- CuS (F-43m): r²SCAN mean interband ε″ (800–2500 nm) 7.2
- Cu2MoSe4 (P-42m), Sm on Cu's site: r2SCAN+rVV10 with HSE06 band edges (remark: further charges may be stable) spectral width of the emission at T = 300 K (e⁻ capture, initial q = +2) 0.25 eV
- Hf$_2$TaNbC$_4$ (No. 166), neutral Ta$_{\mathrm{Nb}}$, 32-atom cell, chemical potentials of the pure elements: BEEF-vdW (remark: doubtful: it includes the strain energy of another functional's geometry) defect formation energy -0.17 eV
- CoNi$_2$Ga (No. 123): r²SCAN unit-cell edge length a 3.609 angstrom, c lattice constant 3.478 angstrom, crystallographic density D$_x$ 9.017 g/cm³, mean distance to the closest neighbouring atom 2.506 angstrom, minimum first-shell distance around Co 2.506 angstrom, longest Co–X distance (X = first-shell neighbor) 2.552 angstrom
- SrCdHf$_2$N$_4$ (No. 166): r2SCAN+rVV10 bulk elastic modulus 185 GPa
- In$_4$Ga$_2$As$_3$Sb$_3$ (No. 156): GGA-PBEsol wavenumber of the lowest-lying optical phonon at the Brillouin zone centre (negative if imaginary) 23.88 cm-1
- Cmcm ScGe2(010) on I4/mcm AgAuF4(100): r2SCAN+rVV10 (remark: this method failed a lab check: work of separation) work of separation 4.54 J/m2
- Cs$_3$NaMn$_2$Cl$_9$ (No. 164): HSE size of the largest magnetic moment inside any manganese atomic sphere 4.20 Bohr magnetons
- Ba$_8$ZrTi$_7$O$_{24}$ (No. 107): HSE06 (on a learned potential's structures, which DFT didn't relax again where its forces were small, with any size correction from that potential's own relaxations, and in HSE06's lattice) (remark: here with no correction for the supercell's size) V_O hopping barrier E$_{mig}$ for the easiest percolating pathway at the HSE06 level 0.65 eV
- RbYCu$_2$Sb$_2$ (No. 164): r2SCAN+rVV10 atomic volume 26.2 A^3/atom
- Fe5GeB2 (I4/mcm), (001) surface: r2SCAN+rVV10 specific surface energy 2.11 J/m2
- BiTeO$_4$ (No. 5), electrons in the conduction band: HSE06 + spin-orbit coupling maximum PF/τ at 300 K 8.6 ×10¹⁰ W/(m K² s), maximum PF/τ at 600 K 20 ×10¹⁰ W/(m K² s), maximum PF/τ at 900 K 27 ×10¹⁰ W/(m K² s)